Calculated properties

Within r²SCAN+rVV10, cubic Si(111) with a face-centered cubic Au(111) overlayer, fit 2 (remark: this method failed a lab check: work of separation) is found to have a work of separation W$_{sep}$ of 2.68 J/m2. Within r²SCAN+rVV10, P41212 TeO2(100) on Fm-3m YN(100) is found to have a work of separation W$_{sep}$ of 0.93 J/m2, a smallest cross-interface atomic separation of 2.03 Å and a potential step due to the interface dipole of 0.80 eV. Within r²SCAN+rVV10, Fm-3m Al(111) on Pm-3m Sr3BiN(110) (remark: this method failed a lab check: work of separation) is found to have a work of separation W$_{sep}$ of 0.712 J/m2. Within r²SCAN+rVV10, P42/mnm SnO2(100) on Pnma CaSc2O4(001) is found to have a work of separation W$_{sep}$ of 1.72 J/m2, a smallest cross-interface atomic separation of 2.03 Å and a potential step due to the interface dipole of 1.28 eV. Within r²SCAN+rVV10, hexagonal MoTe$_2$(0001) with a cubic K$_2$Pt(111) overlayer is found to have a work of separation W$_{sep}$ of 0.292 J/m2, a smallest cross-interface atomic separation of 3.40 Å and a potential step due to the interface dipole of -1.33 eV. tetragonal ZnF$_2$(100) with a cubic CdF$_2$(110) overlayer, fit 3 was studied in r²SCAN+rVV10, where its work of separation W$_{sep}$ equals 0.797 J/m2, its smallest cross-interface atomic separation equals 2.01 Å and its potential step due to the interface dipole equals -2.35 eV. Within r²SCAN+rVV10, face-centered cubic Al(111) with a hexagonal ScB$_2$(0001) overlayer is found to have a work of separation W$_{sep}$ of 3.60 J/m2, a smallest cross-interface atomic separation of 2.12 Å and a ΔΦ (ScB$_2$ relative to Al) of 1.52 eV. Within r²SCAN+rVV10, I-42d AgInS2(103) on P21/m ZrSe3(001) is found to have a work of separation W$_{sep}$ of 0.25 J/m2, a smallest cross-interface atomic separation of 2.25 Å and a potential step due to the interface dipole of 0.99 eV.